Simulation summary

## InAsO4 (Cmmm)
LDA results
volume of the conventional unit cell: 128.8 Å³
number of formula units Z: 2

## BeGePAs (I212121)
r²SCAN results
conventional cell volume: 297.5 Å³
number of atoms in the cell: 16

## Pt4Ag7 (Cm)
r²SCAN results
unit cell volume (22 atoms): 360.6 Å³

## ordered GaTe0.5S0.5 (Cm)
rev-vdW-DF2 results
cell volume V: 210.0 Å³
number of atoms in the cell: 8

## Ra2Ba2CuAsS3 (P63/mmc)
r²SCAN results
volume of the unit cell (Z = 2): 570.2 Å³

## CsNp2F7 (Amm2)
r2SCAN+U results
unit cell volume: 417.0 Å³
number of formula units Z: 2

## Rh3Ir3GeAs3 (P-6m2)
r²SCAN results
cell volume (10 atoms): 165.5 Å³

## HfV2O (Cmmm)
MACE-MPA-0 (machine-learned potential) results
unit-cell volume (8 atoms): 117.0 Å³

## GdAg2O4 (C2/c)
r²SCAN results
cell volume (28 atoms): 360.1 Å³

## HfRuRh2In2 (P4mm)
r²SCAN results
unit cell volume: 99.78 Å³
number of atoms in the cell: 6

## AgCu2Al (F-43m)
r²SCAN results
volume of the unit cell (Z = 4): 218.5 Å³

## ScFePd6 (Fm-3m)
r²SCAN results
conventional cell volume (Z = 4): 481.3 Å³

## CrSeS (P21/m)
r2SCAN+rVV10 results
volume of the unit cell: 112.8 Å³
number of atoms in the cell: 6

## In24RhAs7Se48 (P1)
r2SCAN+rVV10 results
unit cell volume (Z = 1): 2178 Å³

## Mn23SnF48 (P1)
r2SCAN+U results
unit cell volume (72 atoms): 940.3 Å³

## Ga3AlN4 (P3m1)
LDA results
unit cell volume: 87.71 Å³
number of formula units Z: 1

## ordered Sn0.75Si0.25 (Cm)
GGA-PBE results
unit cell volume: 258.0 Å³
number of atoms in the cell: 8
volume per atom: 32.25 Å³

## Fe (I4/mmm)
GGA-PBE results
cell volume (2 atoms): 21.58 Å³

## Pd2Ni12CuAg (Cmmm)
SevenNet-0 (machine-learned potential) results
unit cell volume (32 atoms): 382.3 Å³

## CaNbOsGa (F-43m)
CAM-B3LYP results
volume of the conventional unit cell (Z = 4): 269.9 Å³

## Co3PtGeSi3 (R3)
PET-OMat-S (machine-learned potential) results
unit-cell volume (hexagonal axes, Z = 3): 292.8 Å³
volume per atom: 12.20 Å³

## NbRu8 (I4/mmm)
GGA-PBEsol results
volume of the unit cell (18 atoms): 248.9 Å³
volume per atom: 13.83 Å³

## CdBi2O6 (P42/mnm)
MACE-MPA-0 (machine-learned potential) results
unit cell volume: 264.3 Å³
number of atoms in the cell: 18
volume per atom: 14.68 Å³

## CrNbCN (R3m)
r²SCAN results
unit-cell volume (hexagonal axes): 120.8 Å³
number of atoms in the cell: 12

## Ba3ZrNb2O9 (Cmmm)
r²SCAN results
conventional cell volume (Z = 2): 424.1 Å³

## Al2PAs (R3m)
PET-OMAD-S+D3(BJ) (machine-learned potential) results
unit cell volume (hexagonal axes): 252.8 Å³
number of formula units Z: 3
volume per atom: 21.07 Å³

## CuAuZnGeSe4 (I-4)
GGA-PBEsol results
cell volume V (16 atoms): 363.3 Å³

## C6H4N2Se (P21/c)
r2SCAN+rVV10 results
unit cell volume (52 atoms): 608.4 Å³

## YPt2NiGa4 (R-3m)
SevenNet-l3i5 (machine-learned potential) results
unit cell volume (hexagonal axes): 392.0 Å³
number of formula units Z: 3

## RbFeMo2O8 (P-3m1)
vdW-DF-cx results
volume of the unit cell: 209.0 Å³
number of atoms in the cell: 12

## rhombohedral LaAlO3 (R-3c)
HSE results
volume of the unit cell (hexagonal axes): 325.2 Å³
number of atoms in the cell: 30

## CaCu5 (F-43m)
r²SCAN results
unit cell volume (24 atoms): 342.6 Å³